Simulation summary

PmTaO4 (P21/c); hybrid DFT (HSE06) (remark: 4f levels left out); calculated minimum direct band gap: 5.40 eV
D022 TiAl3 (I4/mmm, tetragonal), uniaxially strained by +2% along [110], zero transverse strain; PW91; DOS near EF (about ±0.2 eV): 0.466 states/eV per atom; mean magnitude of the group velocity on the Fermi surface: 4.391 10⁵ m/s
ZrSiC2 (P3m1, trigonal); DFT-PBEsol (remark: doubtful); average electronic part of the relative permittivity: 14.92; long-wavelength index of refraction (isotropic average): 3.863
AgBI4 (Aea2, orthorhombic); r2SCAN+rVV10; ρ: 4.86 g/cm3
ZnBe2F6 (C2); DFT (r2SCAN) (remark: without LO-TO splitting); highest-frequency Γ mode without LO–TO splitting: 864 cm⁻¹
Lu2Mg2Ni12As3 (R-3m); DFT (r2SCAN); mean atomic volume: 13.1 Å3/atom
RbHg2 intermetallic (Imma, orthorhombic); r2SCAN, from the optical spectrum; plasma frequency of the conduction electrons: 3.66 eV
SrTl2In intermetallic (P4/mmm, tetragonal); r2SCAN, for the best-conducting or the mean polarisation; ħω_p of the lowest plasmon (most conductive polarisation or polarisation average): 10.28 eV
PtS2 (platinum sulfide) (P-3m1, trigonal), atomically thin sheet, 2L; PET-OMat-S+D3(BJ) (machine-learned potential); cleavage energy Ecl: 0.63 J/m²
RbF3 (rubidium fluoride) (I4/mcm, tetragonal); PBE0; formation energy per atom: -1.33 eV per atom
Ac2Al2I (actinium aluminum iodide) (P6_3/mmc, hexagonal); phonons alone in r2SCAN, at 300 K; r2SCAN electron mean free path at 300 K: 10.1 nm
ThNi8BeSi4 (thorium nickel beryllium silicide) (Ima2, orthorhombic); DFT (r2SCAN); calculated VBM–CBM gap: 0.00 eV
ThBi2 intermetallic (P4/nmm, tetragonal); phonons alone in PBEsol, at 300 K; electron mean free path at 300 K: 13.7 nm
BaAlSn intermetallic (P-6m2, hexagonal); DFT (r2SCAN); flat-surface solar absorptance: 58 %; quasi-static Q_LSPR (−ε1/ε2) at 555 nm: 0.00; spectral reflectance at 555 nm: 44 %; light transmittance τv of a layer of thickness 10 nm under daylight illumination: 29 %; polarised reflectance contrast ΔR at 555 nm: 27 points; second-largest principal plasma energy ħω_p as a fraction of the largest: 1
YCoO3 (yttrium cobalt oxide) (R-3c, rhombohedral), NM calculation; r2SCAN+U; formation energy per atom: -2.54 eV per atom
fluorite CdF2 (Fm-3m, cubic); DFT (LDA); hole effective mass (harmonic mean over directions): 2.731 mₑ